DFT (PBEsol) gives Ca2Pd2Zn [Immm] a phonon-limited resistivity at 300 K along the best direction of 5.89 μΩ cm, a ratio of the highest to the lowest resistivity by direction of 1.81, a phonon-limited resistivity at 77 K by Ziman's formula of 1.52 μΩ cm, a rise of the phonon-limited resistivity with temperature at 300 K of 0.35 % per K, a Drude lifetime of the electrons at 300 K of 22.5 fs and a plasma energy in PBEsol of 5.11 eV.

DFT (PBEsol) gives KAlSn [P4/nmm] a phonon-limited resistivity at 300 K along the best direction of 34.68 μΩ cm, a ratio of the highest to the lowest resistivity by direction of 120.23, a phonon-limited resistivity at 77 K by Ziman's formula of 10.17 μΩ cm, a rise of the phonon-limited resistivity with temperature at 300 K of 0.352 % per K, a Drude lifetime of the electrons at 300 K of 11.9 fs and a plasma energy in PBEsol of 2.82 eV.

DFT (PBEsol) predicts that Ba<sub>3</sub>Rh<sub>4</sub>Pb<sub>4</sub> [I-43m] has a phonon-limited resistivity at 300 K along the best direction of 112.57 μΩ cm, a ratio of the highest to the lowest resistivity by direction of 1.00, a phonon-limited resistivity at 77 K by Ziman's formula of 23.38 μΩ cm, a rise of the phonon-limited resistivity with temperature at 300 K of 0.34 % per K, a Drude lifetime of the electrons at 300 K of 9.9 fs and a plasma energy in PBEsol of 2.10 eV.

r2SCAN meta-GGA predicts that Sn<sub>4</sub>As<sub>3</sub> [R-3m] has a phonon-limited resistivity at 300 K along the best direction of 18.31 μΩ cm.